Calculated properties

compound	space group	method	result
KMo14Se4	No. 123	r²SCAN	unit cell volume (19 atoms) 348.5 Å³
CsAuO2	Cmcm	r²SCAN+rVV10	volume of the conventional unit cell 376.2 Å³; number of formula units Z 4